Compound; Space group; Case; Theory; Remark; Result
melt-quenched amorphous LaO (atomic ratio La:O = 40:60); -; Au_La, mean over sites; HSE06; "this method failed its lab check; a learned potential made the glass"; "transition level (2−/0) above Ev 1.68 eV; transition level (2−/0) below Ec 3.07 eV"
CuLaS2; Pnma, No. 62; -; r2SCAN; -; formation enthalpy -1.63 eV per atom
bismuth orthoniobate; I4_1/a, No. 88; n-type carriers; HSE06 + SOC; -; "S (600 K, doping 1e+18 cm⁻³) -814 μV K⁻¹; S (600 K, doping 1e+19 cm⁻³) -616 μV K⁻¹; S (600 K, doping 1e+20 cm⁻³) -418 μV K⁻¹; S (600 K, doping 1e+21 cm⁻³) -218 μV K⁻¹"
Au2CaSrP2; P-3m1, No. 164; -; r2SCAN; -; "solar absorptance αs (opaque) 61 %; luminous transmittance T_lum for a 10 nm thin film 27 %; hyperbolic window width 0.00 eV; average interband ε₂ between 800 and 2500 nm 8.2"
IrLiF6; R-3, No. 148; -; r2SCAN; -; E_coh (SOC) 3.78 eV per atom
Pd6CdSb; P4/mmm; -; N12; -; computed bandgap 0.00 eV
monoclinic lanthanum orthotantalate; -; Co_Ta; HSE06; -; "transition level (−/3+) above Ev 1.09 eV; transition level (−/3+) below Ec 3.94 eV; double acceptor level (2−/−) above Ev 1.29 eV; double acceptor level (2−/−) below Ec 3.74 eV; triple acceptor level (3−/2−) above Ev 2.50 eV; triple acceptor level (3−/2−) below Ec 2.53 eV"
SnGaCa2; P2_1/m, No. 11; -; r2SCAN; -; "interband part of Im ε(ω) at a photon energy of 3 eV 14; interband part of Im ε(ω) at a photon energy of 5 eV 6.4"
cubic BeTe(110)/orthorhombic AlInN2(100) [wurtzite (11-20)] heterointerface; -; -; r²SCAN+rVV10 with HSE06 band edges; -; "Ev(BeTe) - Ev(AlInN2) 0.853 eV; Ec(BeTe) - Ec(AlInN2) 0.721 eV"
CsKBr2; R-3m; -; LDA; -; computed bandgap 4.18 eV
Sn2InLiBr6; R3, No. 146; -; r²SCAN+rVV10 shifted to the HSE06 gap; -; "computed offset of the absorption onset above the band gap 0.12 eV; energy at which direct absorption first reaches 10 per micrometre 3.16 eV; coefficient of direct absorption for 589 nm light 0.00 per μm; η_max of an ideal 0.5 μm thick solar cell (direct transitions only) 13.1 %"
skutterudite Ru4CeP12; -; (211) surface plane, P termination above P, P, P and Ru2P2, from the bulk band edges; r2SCAN; -; surface electron affinity 5.04 eV
Ge3Sn4; C2/m, No. 12; -; MACE-MPA-0 (machine-learned potential); -; ΔE (vs. P-3m1 phase) 20.04 meV per atom
Zr3MgN; P3m1, No. 156; (10-13) surface plane; r2SCAN; -; surface energy γ 1.46 J m-2
AlGaIn2P4; R3m, No. 160; +1.6% biaxial strain in the (0001) plane, other dimensions held; LDA; -; electron effective mass 0.09 m_0
KNaV4O9·2H2O; C2/c; -; r²SCAN+U; -; "modulus of the sodium nuclear quadrupole coupling e²Qq/h 3.42 MHz; highest ν_NQR(Na) 1.71 MHz"
ReSSe; I-4m2, No. 119; V_Re (q = 0), 24-atom cell, from the pure elements; PET-OMat-S (machine-learned potential); -; formation energy E_f 3.12 eV
V3Ba2O9; P2_1, No. 4; -; r²SCAN+U; -; "dω_max/dP 4.3 cm-1/GPa; −d ln ω_max/d ln V 0.23; elastic bulk modulus 49 GPa"
Hf3Ni2Si4; C2/m; -; r2SCAN; -; "unit-cell parameter a 9.559 Å; unit-cell parameter b 3.905 Å; c-axis length 7.592 Å; ρ 9.485 g/cm3; mean nearest-neighbour (NN) spacing 2.386 Å; β (conventional cell) 109.0 deg"
PbCrReO6; P312; -; HSE06; -; "computed minimum direct band gap 1.90 eV; computed Eg (with SOC) 1.61 eV"
Pt4Se7Te; P3m1, No. 156; As_Se (site 1 of 7), 1 in 21; LDA; -; D(E) averaged from about 0.4 eV below to about 0.4 eV above EF 0.285 states/eV per atom
amorphous Ti57Si29Ta14 oxide; -; -; r²SCAN+rVV10; a learned potential made the glass; "mass density 3.944 g/cm3; Young's modulus E 83.948 GPa; average cation coordination 4.893; bond length averaged over all bonds 1.840 Å; formation energy -3.130 eV per atom"
tin(IV) oxide; P4_2/mnm, No. 136; Ar hopping between interstitial positions, rutile, neutral charge state; HSE06; -; migration barrier along [0 0 1] 0.21 eV
Ga2YAg3Se6; I-4, No. 82; -; HSE06; -; V/N 27.0 Å³ per atom